Compound	Symmetry	Theory	Result
Ge<sub>2</sub>PbSiN<sub>4</sub>	I-4	GGA-PBEsol	unit-cell volume (16 atoms) 213.4 Å³
Ba<sub>3</sub>SrTa<sub>2</sub>O<sub>9</sub>	P-3m1	SevenNet-l3i5 (machine-learned potential)	unit cell volume 241.7 Å³; number of atoms in the cell 15
HgGaSSe	R3m	DFT-LDA	unit cell volume (hexagonal axes, 24 atoms) 543.9 Å³
triclinic Na2AgTlBr3Cl3	P1	PET-OMAD-S (machine-learned potential)	cell volume V 268.1 Å³; number of formula units Z 1
scheelite-type LuVO4	I41/a	r²SCAN	cell volume (24 atoms) 271.4 Å³
K2MnO3	P-1	r2SCAN+U	conventional cell volume 174.0 Å³; number of formula units Z 2
wurtzite BP	P63mc	GGA-PBE	conventional cell volume 46.81 Å³; number of formula units Z 2; volume per atom 11.70 Å³
CeNiC<sub>2</sub>	Amm2	PBE+D3	unit cell volume (Z = 2) 101.6 Å³
Sr<sub>2</sub>CaAl<sub>7</sub>	P-4m2	r²SCAN	unit cell volume (10 atoms) 246.1 Å³
1T-zirconium(IV) telluride	-	r²SCAN	cell volume V 97.65 Å³; number of atoms in the cell 3
Sc<sub>2</sub>AgAl<sub>2</sub>	P4/mbm	r²SCAN	volume of the conventional unit cell 196.1 Å³; number of formula units Z 2
Rb4K4Se3S	Pm	MACE-MPA-0 (machine-learned potential)	unit cell volume 430.8 Å³; number of formula units Z 1
Zr2Fe3Ge	P63/mmc	SevenNet-0 (machine-learned potential)	conventional cell volume 179.7 Å³; number of atoms in the cell 12
Na<sub>2</sub>Pt<sub>3</sub>S<sub>4</sub>	Fmmm	r²SCAN	volume of the unit cell 758.9 Å³; number of formula units Z 4
InAl3AsSb3	R3m	rev-vdW-DF2	unit cell volume (hexagonal axes, 24 atoms) 718.5 Å³
Cu<sub>2</sub>CoSn	Cmcm	DFT-LDA	unit-cell volume (16 atoms) 205.3 Å³